Calculated properties

Calculations on Ca3Pt2 (R-3) with DFT (r2SCAN) yield a single-crystal elastic constant C11 of 83.2 GPa, a single-crystal elastic constant C12 of 31.2 GPa, a single-crystal elastic constant C13 of 36.0 GPa, a single-crystal elastic constant C33 of 93.9 GPa, a single-crystal elastic constant C44 of 20.6 GPa and a single-crystal elastic constant C14 of -2.0 GPa.
With DFT (r2SCAN), we obtain for rhombohedral ZrAu4Ga2 (R-3m, no. 166) a σ_abs/V for a small spherical nanoparticle in water at λ = 400–700 nm of 19 μm²/μm³ and a σ_abs/V for a small spherical nanoparticle in water at λ = 700–1350 nm of 4.9 μm²/μm³.